Formula, Symmetry, Method, Remark, Result
SrNi2Si2, I4/mmm, r²SCAN, -, total spin moment per formula unit 0.00 μB
perovskite CaNiH3, -, r²SCAN, -, magnetic moment 0.00 μB per formula unit
half-Heusler TiNiSb, -, DFT-LDA, -, total magnetic moment 0.00 μB/formula unit
P3N3Br3F3, Cmc2_1, r²SCAN+D4, -, total magnetic moment per formula unit 0.00 μB
Ag4MnO3, Ama2, r²SCAN, -, magnetic moment per formula unit 0.00 μB
KZrSnF7, Pnma, PBE0, -, magnetic moment 0.00 μB/formula unit
Co3RuB5, P-1, r²SCAN, the magnetic order is undecided, net magnetic moment 0.03 μB per formula unit
MgZn2As2, P-3m1, r²SCAN, -, magnetic moment 0.00 μB per formula unit
KTlMnCl6, I-4, r²SCAN+U, -, magnetic moment 0.00 μB per formula unit
PtPaSe4, P2/m, r²SCAN+rVV10, -, magnetic moment 0.00 μB/formula unit
Mn4FeGe, Cmmm, r²SCAN, -, total spin moment 0.00 μB/formula unit
InAsSe, Pnma, rev-vdW-DF2, -, total magnetic moment 0.00 μB/formula unit